Simulation summary

formula  symmetry  method  result
IrCeNaH₆  F4̄3m  r²SCAN  interband part of Im ε(ω) at a photon energy of 0.5 eV 22; interband part of Im ε(ω) at a photon energy of 0.75 eV 6.0; interband part of Im ε(ω) at a photon energy of 1 eV 4.5; interband part of Im ε(ω) at a photon energy of 1.25 eV 5.6; interband part of Im ε(ω) at a photon energy of 1.5 eV 4.2; interband part of Im ε(ω) at a photon energy of 2 eV 4.1
In₂RhNiLa  P4/nmm  r²SCAN  interband part of Im ε(ω) at a photon energy of 3 eV 9.5; interband part of Im ε(ω) at a photon energy of 5 eV 6.0
IrAc₂Br  R3̄m  r²SCAN+rVV10  interband part of Im ε(ω) at a photon energy of 3 eV 8.4; interband part of Im ε(ω) at a photon energy of 5 eV 5.6
Ir₄YSr  F4̄3m  r²SCAN  interband part of Im ε(ω) at a photon energy of 0.5 eV 51; interband part of Im ε(ω) at a photon energy of 0.75 eV 61; interband part of Im ε(ω) at a photon energy of 1 eV 49; interband part of Im ε(ω) at a photon energy of 1.25 eV 55; interband part of Im ε(ω) at a photon energy of 1.5 eV 68; interband part of Im ε(ω) at a photon energy of 2 eV 35
Al₈Y₃Sr  R3m  r²SCAN  interband part of Im ε(ω) at a photon energy of 0.5 eV 71; interband part of Im ε(ω) at a photon energy of 0.75 eV 43; interband part of Im ε(ω) at a photon energy of 1 eV 28; interband part of Im ε(ω) at a photon energy of 1.25 eV 24; interband part of Im ε(ω) at a photon energy of 1.5 eV 25; interband part of Im ε(ω) at a photon energy of 2 eV 30
Pd₆Ge₂Si  P6̄2m  r²SCAN  interband part of Im ε(ω) at a photon energy of 0.5 eV 28; interband part of Im ε(ω) at a photon energy of 0.75 eV 18; interband part of Im ε(ω) at a photon energy of 1 eV 16; interband part of Im ε(ω) at a photon energy of 1.25 eV 22; interband part of Im ε(ω) at a photon energy of 1.5 eV 22; interband part of Im ε(ω) at a photon energy of 2 eV 21
Rh2CuZn8  Immm  r²SCAN  interband part of Im ε(ω) at a photon energy of 3 eV 10; interband part of Im ε(ω) at a photon energy of 5 eV 6.8
Zr₃MgN₄  I4/mmm  r²SCAN  interband part of Im ε(ω) at a photon energy of 3 eV 2.2; interband part of Im ε(ω) at a photon energy of 5 eV 4.9
Sn₆Ag₆Ba  Immm  r²SCAN  interband part of Im ε(ω) at a photon energy of 0.5 eV 113; interband part of Im ε(ω) at a photon energy of 0.75 eV 65; interband part of Im ε(ω) at a photon energy of 1 eV 42; interband part of Im ε(ω) at a photon energy of 1.25 eV 36; interband part of Im ε(ω) at a photon energy of 1.5 eV 32; interband part of Im ε(ω) at a photon energy of 2 eV 23
Y6Zn5In  Immm  r²SCAN  interband part of Im ε(ω) at a photon energy of 0.5 eV 21; interband part of Im ε(ω) at a photon energy of 0.75 eV 7.1; interband part of Im ε(ω) at a photon energy of 1 eV 10; interband part of Im ε(ω) at a photon energy of 1.25 eV 22; interband part of Im ε(ω) at a photon energy of 1.5 eV 23; interband part of Im ε(ω) at a photon energy of 2 eV 19
PtNiSb  P2₁/m  r²SCAN  interband part of Im ε(ω) at a photon energy of 0.5 eV 27; interband part of Im ε(ω) at a photon energy of 0.75 eV 26; interband part of Im ε(ω) at a photon energy of 1 eV 25; interband part of Im ε(ω) at a photon energy of 1.25 eV 25; interband part of Im ε(ω) at a photon energy of 1.5 eV 22; interband part of Im ε(ω) at a photon energy of 2 eV 18
AlGa₂CuY  I4̄m2  r²SCAN  interband part of Im ε(ω) at a photon energy of 3 eV 14; interband part of Im ε(ω) at a photon energy of 5 eV 9.4